{"compound": "monoclinic ScGe", "space_group": "P2_1/m, #11", "method": "DFT-PBEsol", "cell volume (Z = 2) [Å³]": 74.28, "volume per atom [Å³]": 18.57}
{"compound": "cubic PtMgLiP", "space_group": "F-43m, #216", "method": "PET-MAD-S 1.6 (machine-learned potential)", "unit cell volume [Å³]": 227.0, "number of formula units Z": 4, "volume per atom [Å³]": 14.19}
{"compound": "triclinic Mo13W2", "space_group": "P-1, #2", "method": "MACE-MPA-0 (machine-learned potential)", "volume of the unit cell (Z = 1) [Å³]": 235.7, "volume per atom [Å³]": 15.71}
{"compound": "tetragonal Ni2YBP2", "space_group": "I4/mmm, #139", "method": "DFT (r2SCAN)", "unit cell volume [Å³]": 166.1, "number of formula units Z": 2, "volume per atom [Å³]": 13.84}
{"compound": "hexagonal ZnCuBa2", "space_group": "P6_3/mmc, #194", "method": "PET-OMat-S (machine-learned potential)", "unit-cell volume (Z = 2) [Å³]": 309.7}
{"compound": "tetragonal GaBSi4P2", "space_group": "I-4, #82", "method": "PET-OMat-S+D3(BJ) (machine-learned potential)", "conventional cell volume (16 atoms) [Å³]": 275.3}
{"compound": "triclinic ordered GaSe0.75S1.25", "space_group": "P1, #1", "method": "DFT (LDA)", "unit cell volume (12 atoms) [Å³]": 257.0}
{"compound": "trigonal Ir2BiO6", "space_group": "P-31m, #162", "method": "DFT (r2SCAN)", "unit cell volume [Å³]": 115.5, "number of formula units Z": 1, "volume per atom [Å³]": 12.83}
{"compound": "TiGe", "space_group": "F-43m", "method": "rSCAN", "cell volume [Å³]": 197.6, "number of atoms in the cell": 8}
{"compound": "orthorhombic Ga3Sc10Sb3", "space_group": "Pmm2, #25", "method": "DFT (r2SCAN)", "conventional cell volume (32 atoms) [Å³]": 700.8, "volume per atom [Å³]": 21.90}
{"compound": "hexagonal NbSc2B6", "space_group": "P6/mmm, #191", "method": "PET-OMAD-S (machine-learned potential)", "unit-cell volume [Å³]": 84.85, "number of atoms in the cell": 9}
{"compound": "Zr2TiN4", "space_group": "I-42d", "method": "r2SCANh", "unit-cell volume [Å³]": 299.3, "number of formula units Z": 4}
{"compound": "tetragonal TiPbO3", "space_group": "P4mm, #99", "method": "MACE-MPA-0 (machine-learned potential)", "remark": "doubtful: it relaxed to a cell whose proportions differ from the given one's by over 8%", "cell volume V [Å³]": 72.18, "number of formula units Z": 1}
{"compound": "monoclinic Mg3Ca3N4", "space_group": "P2/m, #10", "method": "DFT (r2SCAN)", "cell volume V [Å³]": 158.4, "number of formula units Z": 1}
{"compound": "cubic K3OI", "space_group": "Pm-3m, #221", "method": "MACE-MPA-0 (machine-learned potential)", "unit cell volume [Å³]": 159.6, "number of formula units Z": 1}
{"compound": "CsCl-type InPd", "method": "DFT-PBE", "unit-cell volume (Z = 1) [Å³]": 36.07}
{"compound": "tetragonal Ni4SiB", "space_group": "P4/nbm, #125", "method": "DFT (r2SCAN)", "volume of the conventional unit cell [Å³]": 117.1, "number of formula units Z": 2}
{"compound": "NiAs-type BiRh", "method": "PET-OMAD-S (machine-learned potential)", "volume of the conventional unit cell (Z = 2) [Å³]": 82.21, "volume per atom [Å³]": 20.55}
{"compound": "tetragonal Ce2S2Te", "space_group": "I4/mmm, #139", "method": "MACE-MPA-0 (machine-learned potential)", "unit cell volume [Å³]": 284.8, "number of atoms in the cell": 10}
{"compound": "triclinic Fe2AsPTe2", "space_group": "P-1, #2", "method": "MACE-MPA-0 (machine-learned potential)", "unit cell volume [Å³]": 205.6, "number of atoms in the cell": 12}
{"compound": "rhombohedral Ti3C2", "space_group": "R3m, #160", "method": "PET-OMat-S (machine-learned potential)", "volume of the unit cell (hexagonal axes, 15 atoms) [Å³]": 183.1}
{"compound": "tetragonal ordered SnMgS1.5Te0.5", "space_group": "P4mm, #99", "method": "DFT-PBEsol", "unit cell volume (8 atoms) [Å³]": 194.8}
{"compound": "olivine FeMnSiO4", "method": "r2SCAN+U", "unit-cell volume [Å³]": 315.8, "number of formula units Z": 4}
{"compound": "rhombohedral Al3YN4", "space_group": "R-3m, #166", "method": "PW91", "volume of the conventional unit cell (hexagonal axes) [Å³]": 241.9, "number of atoms in the cell": 24}